DFT results

DFT-r2SCAN run on Zn2Sn2As3N (C2), sulfur in an interstitial position (S_i) finished: binding energy (BE) of one additional S atom = -0.63 eV, ΔV on adding one S atom = 21.3 Å³, change in total cell magnetisation on addition of one sulfur atom = 0.00 μB